Calculated properties

We ran HSE06 on amorphous 93.6SiO2-6.4Sc2O3 (mol%) (remark: a learned potential made the glass) and found that its computed energy gap including band tails is 6.256 eV.
Experimentally, Si (Fd-3m) has a smallest direct gap of 3.4 eV (300 K). We ran GW (G₀W₀@r2SCAN) on diamond cubic Si in Fd-3m and found that its computed E_g^dir is 3.39 eV, its spectral weight of the quasiparticle peak at the VBM is 0.77 and its quasiparticle residue at the bottom of the conduction band is 0.79.
When conduction electrons in Cu3AsO4 in P-43m is calculated with HSE06 + SOC, the thermopower at room temperature for a doping level of 1e+18 cm⁻³ is -358 uV/K, the thermopower at room temperature for a doping level of 1e+19 cm⁻³ is -174 uV/K and the thermopower at room temperature for a doping level of 1e+20 cm⁻³ is -50 uV/K.
We ran r2SCAN on Mo2Mn3Co in R-3m and found that its net magnetization is 0.35 T and its spin polarization ratio at the Fermi level is -12 %.
When H in an interstitial position in Ca4As3 in Pbam is calculated with HSE06, the charge-state transition level (+/-) referenced to the VBM is 0.83 eV and the charge-state transition level (+/-) under the CBM is 0.30 eV.
We ran r2SCAN+rVV10 on CsC4O3SF9 in P2_1 and found that its CBM effective mass is 3.50 mₑ.
When AgNi3O2F6 in P-3m1 is calculated with r2SCAN, the Curie–Weiss θ is 34 K.
When Ta7V6 in R-3m is calculated with r2SCAN, the modulus of rigidity (G) is 51.4 GPa, the elastic modulus is 142 GPa, the Poisson ratio (ν) is 0.39, the ρ is 12.6 g/cc, the inverse volume compressibility is 208 GPa and the universal elastic anisotropy index is 0.03.
We ran r2SCAN on Cs3RuOF5 in I4mm and found that its mean atomic volume is 22 Å³ per atom.
When MgBeSi2N4 in I-4 is calculated with r2SCAN, the E_form is -1.3 eV atom⁻¹.
When SrCoIO6 in P312 is calculated with r2SCAN, the I–O nearest-neighbor distance is 1.89 Å, the Co–O nearest-neighbor distance is 1.91 Å and the Sr–O nearest-neighbor distance is 2.51 Å.
We ran r2SCAN with HSE06 band edges on N on the O site in Pr5Si2O8(SeO3)3F in P-1 (Wyckoff site 2i, x = 0.36, y = 0.67, z = 0.09) (remark: 4f levels left out) and found that its charge-state transition level (+/0) referenced to the VBM is 1.68 eV, its charge-state transition level (+/0) under the CBM is 3.90 eV, its charge-state transition level (0/-) referenced to the VBM is 1.99 eV and its charge-state transition level (0/-) under the CBM is 3.59 eV.
We ran r2SCAN+rVV10 with HSE06 band edges on the cubic Mg3NF3 (100)/cubic GaAs (110) heterointerface and found that its valence band step from GaAs to Mg3NF3 is -1.80 eV and its conduction band step from GaAs to Mg3NF3 is 2.38 eV.
We ran PBE0 on Si on N's site next to Ti on Si's site in beta-Si3N4 in P63/m (remark: some electrons of Si_N–Ti_Si(-3) may be the host's own) and found that its charge-state transition level (2-/3-) referenced to the VBM is 5.91 eV.
When Sc3Au2Cu (110) in P4/mmm (11.7 Å thin film) is calculated with HSE12s, the vacuum work function is 3.8 eV.
We ran MACE-MPA-0 (machine-learned potential) on Ru2Co2Ni5 in C2/m and found that its VRH shear modulus G is 109.5 GPa, its modulus of elasticity (Hill average) is 281.8 GPa, its ν_VRH is 0.286, its polycrystalline longitudinal sound velocity is 6.152 km s⁻¹, its aggregate shear-wave velocity V_S is 3.367 km s⁻¹ and its Debye temperature from elastic constants is 492.1 K.
When C32H22Cl2N2O4Pd in P-1 is calculated with r2SCAN+rVV10, the energy above the convex hull is 209 meV per atom, the cohesive energy of the solid is 5.34 eV atom⁻¹ and the ρ is 1.73 g/cc.
We ran r2SCAN on Sc6O5 in C2/m and found that its ρ is 4.37 g/cc, its energy above the convex hull of competing phases is 72 meV per atom, its cohesive energy of the solid is 6.34 eV atom⁻¹ and its DOS at E_F is 0.47 per eV per atom.
We ran RPA@r2SCAN on Ti2CuB2 in Cmmm and found that its E_form is -0.7 eV atom⁻¹.
When Ba0.6Ti0.4O1.4/4H-SiC is calculated with dielectric-dependent PBE0 (remark: a learned potential made the glass), the computed E_g of the dielectric is 5.629 eV.
We ran r2SCAN on AlSiP3 in Pnma and found that its energy above the convex hull is 12 meV per atom, its cohesive energy of the solid is 4.06 eV atom⁻¹ and its ρ is 2.76 g/cc.
We ran DD-RSH-CAM+SOC on CdAg2TiS4 in I-4 and found that its computed bandgap is 2.6 eV.
We ran r2SCAN+U on Sr2CoInO5 in Cmc21 (at 600 K) and found that its median free path ℓ of the phonons that carry heat is 4.8 nm, its median heat-carrier speed is 2.5 km s⁻¹ and its median τ of heat-carrying phonons is 1.6 ps.
When CoRhSi in P4/nmm is calculated with r2SCAN, the Fermi-level DOS projected onto Co 3d orbitals (per eV per Co atom) is 0.62, the Fermi-level DOS projected onto Rh 4d orbitals (per eV per Rh atom) is 0.31 and the Fermi-level DOS projected onto Si 3p orbitals (per eV per Si atom) is 0.12.
When Li on the Zn site in wurtzite-derived zinc silicon nitride is calculated with HSE06 (remark: further charges may be stable), the E_ZPL (electron capture, initial charge 0) is 4.24 eV, the Franck-Condon shift d_FC for capture of an electron by a center of charge 0 is 0.85 eV, the mean energy of the phonons coupled to electron capture by a center of charge 0 is 75 meV, the lower limit of the Huang-Rhys parameter for electron capture at q = 0 is 11.3, the classical nonradiative multiphonon (NMP) barrier for electron capture in charge state 0 is 3.39 eV and the luminescence band maximum for radiative capture of an electron by the defect with charge 0 is 3.39 eV.
When Ta2AlC (P63/mmc) is measured, the Debye temperature is 326 K (211 MAX phase, calorimetric). When Ta2AlC MAX phase in P6_3/mmc is calculated with r2SCAN, the highest lattice vibrational frequency is 689 1/cm, the mean phonon frequency is 306 1/cm, the Debye temperature from the first moment of the phonon density of states is 588 K, the maximum phonon gap width Δω_max is 263 1/cm, the energy of zero-point lattice vibrations is 57.0 meV per atom and the specific heat at constant volume at 298 K is 0.201 kJ/(kg K).
We ran r2SCAN+rVV10 on Zr3MnO in Pm-3m and found that its near-Fermi-level density of states (DOS, window half-width ≈ 0.2 eV) is 0.709 states/eV per atom, its DOS spin polarization near E_F is -31.23 % and its maximum local spin moment is 4.085 μ_B.
When La8P3OS4 in R-3m is calculated with r2SCAN+rVV10, the L* value is 44, the a* (CIELAB colour) is -10, the b* (CIELAB color) is -20 and the CIELAB chroma is 22.
When BaPd4Zn8 in I4/mmm is calculated with r2SCAN, the principal EFG component V_zz at the Ba site is 5.98 ×10²¹ V/m², the EFG asymmetry (Ba) is 0.00, the magnitude of the Ba quadrupole coupling constant is 34.1 MHz, the highest Ba NQR frequency is 17.1 MHz, the principal EFG component V_zz at the Pd site is -8.72 ×10²¹ V/m² and the EFG asymmetry (Pd) is 0.69.
When MoPt2GeSi2 in Pmc2_1 is calculated with r2SCAN, the volume-normalized absorption cross section of a small nanosphere in water (400–700 nm) is 8.7 μm²/μm³ and the volume-normalized absorption cross section of a small nanosphere in water (700–1350 nm) is 4.0 μm²/μm³.
When Ta5GaSi2 in I4/mcm is calculated with r2SCAN, the ⟨q_Bader⟩(Ta) is 0.72 e, the ⟨q_Bader⟩(Ga) is -1.04 e and the ⟨q_Bader⟩(Si) is -1.28 e.
We ran r2SCAN on La2Rh4PtSb3 in P-4m2 and found that its principal EFG component V_zz at the La site is 6.27 ×10²¹ V/m², its EFG asymmetry (La) is 0.05, its magnitude of the La quadrupole coupling constant is 31.2 MHz and its highest La NQR frequency is 6.69 MHz.